Calculated properties

At the r²SCAN level, the (110) facet of pyrite platinum diphosphide (P-terminated, with Pt2P2 beneath) shows an out-of-plane displacement of outer phosphorus atoms (positive away from the slab centre) of -0.03 Å. At the r²SCAN level, the (001) facet of IrVO5 (space group C2/c, No. 15) (terminated by half a plane of Ir, with O beneath) shows an out-of-plane displacement of outer iridium atoms (positive away from the slab centre) of -0.58 Å. At the r2SCAN+U+rVV10 level, the (1-10) facet of CoC8O4F4·4H2O (space group P-1, No. 2) (H-terminated, with OH, half a plane of O, H and F beneath) shows an out-of-plane displacement of outer hydrogen atoms (positive away from the slab centre) of 0.12 Å. At the r2SCAN+U level, the (100) facet of mullite-type Bi2Fe4O9 (Bi-terminated, with FeO beneath) shows an out-of-plane displacement of outer bismuth atoms (positive away from the slab centre) of -0.04 Å. According to r2SCAN+rVV10, the (100) surface of Sc2GeTe4 (space group C2/m) (ending in half a plane of Ge over Te) has an out-of-plane displacement of outer germanium atoms (positive away from the slab centre) of -0.43 Å. At the r2SCAN+rVV10 level, the (10-1) facet of BiIn2GaS6 (space group P2_1/m, No. 11) (terminated by S (out of InS), with In (out of InS) and S beneath) shows an out-of-plane displacement of outer sulfur atoms (positive away from the slab centre) of -0.68 Å. At the r²SCAN level, the (331) facet of Ba2RuH6 (space group Fm-3m, No. 225) (terminated by 2 H, with BaH beneath) shows an out-of-plane displacement of outer hydrogen atoms (positive away from the slab centre) of -0.17 Å. At the r²SCAN level, the (111) facet of Cr3Rh (space group Pm-3n, No. 223) (terminated by half a plane of Rh, with 3 Cr beneath) shows an out-of-plane displacement of outer rhodium atoms (positive away from the slab centre) of -0.12 Å. At the r²SCAN level, the (121) facet of Zr3Cu4Si4 (space group Immm, No. 71) (Cu-terminated, with Si beneath) shows an out-of-plane displacement of outer copper atoms (positive away from the slab centre) of -0.15 Å. According to r2SCAN+U, the (100) facet of goethite (ferric oxyhydroxide) (O-terminated, with H beneath) has an out-of-plane displacement of outer oxygen atoms (positive away from the slab centre) of 0.06 Å. At the r²SCAN level, the (121) facet of Fe4Ga (space group I4/m, No. 87) (Fe4Ga-terminated, with Fe4Ga beneath) shows an out-of-plane displacement of outer gallium atoms (positive away from the slab centre) of 0.19 Å. According to r2SCAN+rVV10, the (0001) surface of Bi6GeSe10 (space group R-3m) (ending in Se over Bi, Se, Bi, Se, Se, Bi, Se and Ge) has an out-of-plane displacement of outer selenium atoms (positive away from the slab centre) of 0.00 Å. According to r²SCAN, the (10-3) facet of Sr13Rh2 (space group P-1, No. 2) (Sr-terminated, with Sr11Rh2 beneath) has an out-of-plane displacement of outer strontium atoms (positive away from the slab centre) of -0.12 Å. According to r²SCAN, the (100) facet of LaMgGe (space group P4/nmm, No. 129) (terminated by half a plane of LaMgGe, with LaMgGe beneath) has an out-of-plane displacement of outer magnesium atoms (positive away from the slab centre) of -0.05 Å, an out-of-plane displacement of outer lanthanum atoms (positive away from the slab centre) of -0.19 Å and an out-of-plane displacement of outer germanium atoms (positive away from the slab centre) of -0.23 Å. At the r2SCAN+U level, the (10-14) facet of MgVO2 (space group R-3m, No. 166) (MgVO2-terminated, with MgVO2 beneath) shows an out-of-plane displacement of outer oxygen atoms (positive away from the slab centre) of 0.01 Å, an out-of-plane displacement of outer vanadium atoms (positive away from the slab centre) of -0.03 Å and an out-of-plane displacement of outer magnesium atoms (positive away from the slab centre) of -0.04 Å. At the r²SCAN level, the (101) facet of anti-Ruddlesden-Popper Ca4P2O (terminated by half a plane of CaO, with Ca beneath) shows an out-of-plane displacement of outer calcium atoms (positive away from the slab centre) of 0.00 Å and an out-of-plane displacement of outer oxygen atoms (positive away from the slab centre) of -0.07 Å.